IrPt7 [Fm-3m] by DFT-r2SCAN → bulk modulus 285 GPa
PaMnC2 [No. 129] by DFT-PBEsol → bulk modulus 248 GPa
Sc3ZnIn [No. 63] by DFT-r2SCAN → bulk modulus 71 GPa
Sn2GeSi5 [No. 111] by DFT-PBEsol → bulk modulus 73 GPa
SrPt3ZnB [No. 191] by DFT-r2SCAN → bulk modulus 151 GPa
Cr4Co7Ga3 [No. 166] by DFT-r2SCAN → bulk modulus 219 GPa
MgAt2 [No. 122] by HISS → bulk modulus 5 GPa
YBiO3 [No. 156], 1 + 1 superlattice by DFT-HSE06 → bulk modulus 122 GPa
Cs2RbBAs2 [C2/c] by r2SCAN+rVV10 → bulk modulus 17 GPa
hedenbergite (CaFeSi2O6) by AM05 → bulk modulus 110 GPa; vs measured: bulk modulus 119 GPa (hedenbergite, K' assumed 4, DAC powder XRD)
ScHf3Mn8 [No. 8] by DFT-r2SCAN → bulk modulus 79 GPa
La7Be3B39 [R3] by DFT-r2SCAN → bulk modulus 166 GPa
TlVO3 [No. 11] by DFT-r2SCAN → bulk modulus 27 GPa
BaRhSnGe2 [No. 107] by MACE-MPA-0 (machine-learned potential) → bulk modulus 71 GPa
Ti3Zn2In2 [No. 65] by DFT-r2SCAN → bulk modulus 103 GPa
La6Sb3AsSe2 [No. 12] by r2SCAN+rVV10 → bulk modulus 65 GPa
Mg3H4O [No. 166] by r2SCAN+rVV10 → bulk modulus 34 GPa
Hf5CoSn3 [No. 193] by DFT-r2SCAN → bulk modulus 124 GPa
La3SbAs2 [No. 71] by r2SCAN+rVV10 → bulk modulus 66 GPa
NbVNi [No. 38] by DFT-r2SCAN → bulk modulus 208 GPa
In4P3Sb [No. 38] by PET-MAD-S 1.6+D3(BJ) (machine-learned potential) → bulk modulus 60 GPa
BaMg3Ga2 [No. 71] by DFT-r2SCAN → bulk modulus 39 GPa
quartz-type GeO2 by DFT-r2SCAN → bulk modulus 41 GPa; vs measured: bulk modulus 26.5 GPa (quartz structure, isothermal, fitted pressure derivative 16.8, static compression)
V9W4 [No. 166] by PET-OMat-S (machine-learned potential) → bulk modulus 215 GPa